{"formula": "TiCo4Si2", "sg": "P42/mnm, no. 136", "xc": "r2SCAN", "ε2^inter(3 eV)": 13, "ε2^inter(5 eV)": 7.7}
{"formula": "MgNi2Sb", "sg": "Fm-3m, no. 225", "xc": "r2SCAN", "ε2^inter(3 eV)": 12, "ε2^inter(5 eV)": 9.0}
{"formula": "BaCaPd", "sg": "Pmma, no. 51", "xc": "r2SCAN+rVV10", "ε2^inter(0.5 eV)": 60, "ε2^inter(0.75 eV)": 42, "ε2^inter(1 eV)": 30, "ε2^inter(1.25 eV)": 25, "ε2^inter(1.5 eV)": 17, "ε2^inter(2 eV)": 9.6}
{"formula": "YZnGa", "sg": "P63/mmc", "xc": "r2SCAN", "ε2^inter(0.5 eV)": 130, "ε2^inter(0.75 eV)": 33, "ε2^inter(1 eV)": 18, "ε2^inter(1.25 eV)": 21, "ε2^inter(1.5 eV)": 24, "ε2^inter(2 eV)": 12}
{"formula": "Ba2SrCaAg", "sg": "P4/mmm, no. 123", "xc": "r2SCAN", "ε2^inter(0.5 eV)": 51, "ε2^inter(0.75 eV)": 33, "ε2^inter(1 eV)": 31, "ε2^inter(1.25 eV)": 18, "ε2^inter(1.5 eV)": 13, "ε2^inter(2 eV)": 5.0}
{"formula": "Zr3Al", "sg": "P63/mmc, no. 194", "xc": "r2SCAN", "ε2^inter(3 eV)": 18, "ε2^inter(5 eV)": 6.5}
{"formula": "Pd3Ag4Au4", "sg": "Immm, no. 71", "xc": "r2SCAN", "ε2^inter(0.5 eV)": 51, "ε2^inter(0.75 eV)": 18, "ε2^inter(1 eV)": 13, "ε2^inter(1.25 eV)": 13, "ε2^inter(1.5 eV)": 14, "ε2^inter(2 eV)": 12}
{"formula": "BaPd4Zn8", "sg": "I4/mmm, no. 139", "xc": "r2SCAN", "ε2^inter(0.5 eV)": 111, "ε2^inter(0.75 eV)": 52, "ε2^inter(1 eV)": 32, "ε2^inter(1.25 eV)": 20, "ε2^inter(1.5 eV)": 15, "ε2^inter(2 eV)": 13}
{"formula": "NiPd2Ag", "sg": "P4/mmm, no. 123", "xc": "r2SCAN", "ε2^inter(0.5 eV)": 112, "ε2^inter(0.75 eV)": 62, "ε2^inter(1 eV)": 36, "ε2^inter(1.25 eV)": 30, "ε2^inter(1.5 eV)": 25, "ε2^inter(2 eV)": 18}
{"formula": "C14 Laves phase HoRe2", "xc": "r2SCAN", "ε2^inter(3 eV)": 18, "ε2^inter(5 eV)": 11}
{"formula": "Heusler ScPd2Sn", "sg": "Fm-3m", "xc": "r2SCAN", "ε2^inter(0.5 eV)": 37, "ε2^inter(0.75 eV)": 29, "ε2^inter(1 eV)": 19, "ε2^inter(1.25 eV)": 10, "ε2^inter(1.5 eV)": 27, "ε2^inter(2 eV)": 11}
{"formula": "Eu2IrGa3", "sg": "P63/mmc, no. 194", "xc": "r2SCAN", "ε2^inter(0.5 eV)": 59, "ε2^inter(0.75 eV)": 41, "ε2^inter(1 eV)": 27, "ε2^inter(1.25 eV)": 26, "ε2^inter(1.5 eV)": 24, "ε2^inter(2 eV)": 18}
{"formula": "Mg3Ir5Si2", "sg": "P4/mbm, no. 127", "xc": "r2SCAN", "ε2^inter(3 eV)": 11, "ε2^inter(5 eV)": 6.3}
{"formula": "USbS", "sg": "P4/nmm, no. 129", "xc": "r2SCAN", "ε2^inter(3 eV)": 8.5, "ε2^inter(5 eV)": 9.8}
{"formula": "ZrAgZn10", "sg": "Pmmm, no. 47", "xc": "r2SCAN", "ε2^inter(3 eV)": 24, "ε2^inter(5 eV)": 5.6}
{"formula": "ZrPd2Pt5", "sg": "Fmmm, no. 69", "xc": "r2SCAN", "ε2^inter(0.5 eV)": 97, "ε2^inter(0.75 eV)": 69, "ε2^inter(1 eV)": 59, "ε2^inter(1.25 eV)": 53, "ε2^inter(1.5 eV)": 45, "ε2^inter(2 eV)": 29}
{"formula": "CaZr2Pt2", "sg": "I4/mmm, no. 139", "xc": "r2SCAN", "ε2^inter(3 eV)": 7.4, "ε2^inter(5 eV)": 11}
{"formula": "La2Rh5P2", "sg": "P4/mmm, no. 123", "xc": "r2SCAN", "ε2^inter(3 eV)": 10, "ε2^inter(5 eV)": 7.8}
{"formula": "CoIr", "sg": "P4/mmm", "xc": "r2SCAN", "ε2^inter(0.5 eV)": 141, "ε2^inter(0.75 eV)": 119, "ε2^inter(1 eV)": 89, "ε2^inter(1.25 eV)": 69, "ε2^inter(1.5 eV)": 53, "ε2^inter(2 eV)": 37}
{"formula": "Mg2Ni3Ge2", "sg": "Pmma, no. 51", "xc": "r2SCAN", "ε2^inter(0.5 eV)": 49, "ε2^inter(0.75 eV)": 40, "ε2^inter(1 eV)": 30, "ε2^inter(1.25 eV)": 29, "ε2^inter(1.5 eV)": 32, "ε2^inter(2 eV)": 17}
{"formula": "NbNiB3", "sg": "Cmcm, no. 63", "xc": "r2SCAN", "ε2^inter(0.5 eV)": 66, "ε2^inter(0.75 eV)": 51, "ε2^inter(1 eV)": 36, "ε2^inter(1.25 eV)": 32, "ε2^inter(1.5 eV)": 31, "ε2^inter(2 eV)": 25}
{"formula": "Cu15Al4Si", "sg": "P4/mmm, no. 123", "xc": "r2SCAN", "ε2^inter(0.5 eV)": 52, "ε2^inter(0.75 eV)": 19, "ε2^inter(1 eV)": 7.1, "ε2^inter(1.25 eV)": 4.1, "ε2^inter(1.5 eV)": 4.0, "ε2^inter(2 eV)": 4.8}
{"formula": "CuAl", "sg": "P4/nmm", "xc": "r2SCAN", "ε2^inter(0.5 eV)": 19, "ε2^inter(0.75 eV)": 24, "ε2^inter(1 eV)": 47, "ε2^inter(1.25 eV)": 57, "ε2^inter(1.5 eV)": 43, "ε2^inter(2 eV)": 26}
{"formula": "TiNiP2", "sg": "P4/nmm, no. 129", "xc": "r2SCAN", "ε2^inter(3 eV)": 15, "ε2^inter(5 eV)": 9.7}
{"formula": "BaAuSn3", "sg": "I4mm, no. 107", "xc": "r2SCAN", "ε2^inter(3 eV)": 17, "ε2^inter(5 eV)": 4.9}
{"formula": "Sr4PdAg3", "sg": "Pmm2, no. 25", "xc": "r2SCAN", "ε2^inter(0.5 eV)": 30, "ε2^inter(0.75 eV)": 25, "ε2^inter(1 eV)": 18, "ε2^inter(1.25 eV)": 16, "ε2^inter(1.5 eV)": 15, "ε2^inter(2 eV)": 11}
{"formula": "Ag3SnSe2S2", "sg": "C2, no. 5", "xc": "r2SCAN+rVV10", "ε2^inter(3 eV)": 2.7, "ε2^inter(5 eV)": 7.3}
{"formula": "ZrRhPdGa", "sg": "I-4m2, no. 119", "xc": "r2SCAN", "ε2^inter(0.5 eV)": 60, "ε2^inter(0.75 eV)": 32, "ε2^inter(1 eV)": 24, "ε2^inter(1.25 eV)": 25, "ε2^inter(1.5 eV)": 25, "ε2^inter(2 eV)": 24}
{"formula": "ScIn2Se4", "sg": "R-3m, no. 166", "xc": "r2SCAN+rVV10", "ε2^inter(0.5 eV)": 7.7, "ε2^inter(0.75 eV)": 2.6, "ε2^inter(1 eV)": 2.2, "ε2^inter(1.25 eV)": 1.1, "ε2^inter(1.5 eV)": 1.2, "ε2^inter(2 eV)": 1.8}
{"formula": "VNi3Pd2", "sg": "Cmmm", "xc": "r2SCAN", "ε2^inter(3 eV)": 14, "ε2^inter(5 eV)": 5.5}
{"formula": "CaMgCu2", "sg": "R-3m, no. 166", "xc": "r2SCAN", "ε2^inter(3 eV)": 3.6, "ε2^inter(5 eV)": 3.7}
{"formula": "NbTe2", "sg": "P63/mmc, no. 194", "xc": "r2SCAN+rVV10", "ε2^inter(0.5 eV)": 4.1, "ε2^inter(0.75 eV)": 11, "ε2^inter(1 eV)": 7.2, "ε2^inter(1.25 eV)": 7.6, "ε2^inter(1.5 eV)": 7.2, "ε2^inter(2 eV)": 7.8}